First-principles data

Within r²SCAN+rVV10, phosphorus(III) oxide (P4O6) [I-43m] is found to have a bulk modulus B of 6 GPa. ordered LaGe1.5Si0.5 [Imm2] was studied in DFT-r2SCAN, where its bulk modulus B equals 71 GPa. dipotassium sulfite (K2SO3) [P-3m1] was studied in DFT-r2SCAN, where its bulk modulus B equals 34 GPa. Within DFT-r2SCAN, Ti5Co6Al [Immm] is found to have a bulk modulus B of 166 GPa. Sr3GaAlSi2 [Imm2] was studied in DFT-r2SCAN, where its bulk modulus B equals 47 GPa. CaLaRh4Ge4 [P4/mmm] was studied in DFT-r2SCAN, where its bulk modulus B equals 120 GPa. Sn(BF4)F [Cc] was studied in r²SCAN+rVV10, where its bulk modulus B equals 21 GPa. Within r²SCAN+U, V2SiO5 [P-1] is found to have a bulk modulus B of 161 GPa. Within DFT-r2SCAN, La6PtSn2 [P-62m] is found to have a bulk modulus B of 49 GPa. Mg5Ag3 [I4/mcm] was studied in DFT-r2SCAN, where its bulk modulus B equals 60 GPa. Zr4IrZn [I422] was studied in DFT-r2SCAN, where its bulk modulus B equals 128 GPa. Within DFT-PBEsol, Pb5Mg2S5Se2 [R3m] is found to have a bulk modulus B of 61 GPa. As measured, TiC (Fm-3m) has a bulk modulus of 240 GPa. cubic titanium(IV) carbide was studied in DFT-r2SCAN, where its bulk modulus B equals 264 GPa. ordered ZnSnAs1.5P0.5 [C2] was studied in r²SCAN+rVV10, where its bulk modulus B equals 68 GPa. Nb6MgPd3 [Amm2] was studied in PET-OMat-S (machine-learned potential), where its bulk modulus B equals 149 GPa. Ba2SrF8 [C2/m] was studied in DFT-r2SCAN, where its bulk modulus B equals 58 GPa. Within DFT-r2SCAN, WRh3Zn2 [P4/mmm] is found to have a bulk modulus B of 227 GPa. Within DFT-r2SCAN, CaCu2BS4 [I-42m] is found to have a bulk modulus B of 81 GPa. Within DFT-r2SCAN, LaIrGeSi2 [I4mm] is found to have a bulk modulus B of 123 GPa. La3IrS2 [I4/mmm] was studied in r²SCAN+rVV10, where its bulk modulus B equals 80 GPa. AgRhCo4Al6 [I4/mmm] was studied in DFT-PBEsol, where its bulk modulus B equals 181 GPa. BaAgMgF6 [C2/m] was studied in DFT-r2SCAN, where its bulk modulus B equals 55 GPa. Within r²SCAN+rVV10, Mn3RhTe8 [R-3m] is found to have a bulk modulus B of 32 GPa. Within DFT-r2SCAN, Cu3GaTe4 [I-42m] is found to have a bulk modulus B of 58 GPa.